Computed values

| crystal | symmetry | theory | result |
|---|---|---|---|
| K2ThF6 | P-62m | r²SCAN | cell volume 142.4 Å³; number of atoms in the cell 9; volume per atom 15.82 Å³ |
| Ga4Sb3N | P-43m | GGA-PBEsol | cell volume 186.4 Å³; number of formula units Z 1 |
| ZrMoO5 | I4mm | CHGNet 0.3.0 (machine-learned potential) | cell volume (Z = 2) 279.5 Å³; volume per atom 19.96 Å³ |
| La2Pt4ZnGa3 | P-4m2 | r²SCAN | cell volume 194.0 Å³; number of formula units Z 1 |